DFT results

crystal & space group & case & method & work function Φ [eV] \\
\hline
Zr8Si & I4/mmm & (101) surface, ending in half a plane of Zr over Zr2Si & DFT (r2SCAN) & 3.55 \\
LaFeSi2 & Cmcm & (010) surface, ending in Si over 2 Fe & DFT (r2SCAN) & 4.99 \\
Ti$_{4}$CN$_{3}$ & I4/mmm & (100)-oriented surface & DFT (r2SCAN) & 3.03 \\
Mg$_{3}$Au & P$\bar{3}$c1 & (10$\bar{1}$1)-oriented surface, half a plane of MgAu termination above Mg & DFT (r2SCAN) & 3.73 \\
Nb$_{6}$Sn$_{5}$ & Immm & (011)-oriented surface, Nb termination above Sn & DFT (r2SCAN) & 4.17 \\
Li$_{2}$TaO$_{3}$ & Immm & (101)-oriented surface, LiO termination above O & DFT (r2SCAN) & 2.25 \\
Sc2Ni2In & P4/mbm & (100) surface, 10.6 Å film & DFT (LDA) & 3.49 \\
Hf$_{3}$NbH$_{8}$ & Pm$\bar{3}$m & (111)-oriented surface & DFT (r2SCAN) & 3.95 \\
PrCu₃Ru₄O₁₂ & Im3̄, cubic & (211) surface plane, top layer O, then CuRu (out of PrCuRu₂) and O & DFT (r2SCAN) & 4.90 \\
BaSc$_{2}$As$_{2}$ & I4/mmm & (101)-oriented surface, 8.3 Å slab & vdW-DF-cx & 2.83 \\
RbHf$_{2}$Ta$_{5}$Bi & P4/nmm & (001)-oriented surface & r2SCAN+rVV10 & 2.00 \\
RhGa6 & C2/c & (010) surface & DFT (r2SCAN) & 4.54 \\
Lu$_{3}$Ag$_{2}$Zn$_{2}$ & I4/mmm & (105)-oriented surface & DFT (r2SCAN) & 3.82 \\
CsRu$_{2}$P$_{2}$ & I4/mmm & (001)-oriented surface & DFT (r2SCAN) & 0.73 \\
WFe$_{2}$ & P6$_{3}$/mmc & (10$\bar{1}$0)-oriented surface, half a plane of Fe termination above 2 Fe and W$_{2}$Fe & DFT (r2SCAN) & 4.26 \\
Mn3AlC & Pm-3m & (310) surface & DFT (r2SCAN) & 4.19 \\
CaPt$_{5}$ & P6/mmm & (10$\bar{1}$0)-oriented surface, Pt termination above 2 Pt & DFT (r2SCAN) & 5.76 \\
LaPd3S4 & Pm-3n & (110) surface, ending in Pd over PdS2 & DFT (r2SCAN) & 5.02 \\
L12 Cu$_{3}$Au & - & (110)-oriented surface, half a plane of Cu termination above CuAu & DFT (r2SCAN) & 4.60 \\
MnFe3B4 & Pmm2 & (001) surface, ending in Fe over B, B and Mn & DFT (r2SCAN) & 4.49 \\
InGaSnGe$_{2}$Te & Pmma & (112)-oriented surface & r2SCAN+rVV10 & 4.38 \\
nickeline (nickel arsenide) & - & (10$\bar{1}$0)-oriented surface, spin-restricted & DFT (r2SCAN) & 4.93 \\
CoRhAs$_{2}$ & P2$_{1}$/m & (010)-oriented surface, 5.3 Å slab & DFT (r2SCAN) & 4.95 \\
Ac$_{3}$SnSe$_{2}$ & C2/c & (10$\bar{1}$)-oriented surface & r2SCAN+rVV10 & 2.86 \\